When AlMoO3 in P2_1/m (at T = 300 K) is calculated with r2SCAN+U, the κ_L along a in a single 100 nm grain is 11 W m⁻¹ K⁻¹, the intragranular κ_lat along the b axis (grain size 100 nm) is 24 W m⁻¹ K⁻¹ and the lattice thermal conductivity along the c axis within a single 100 nm grain is 6.4 W m⁻¹ K⁻¹.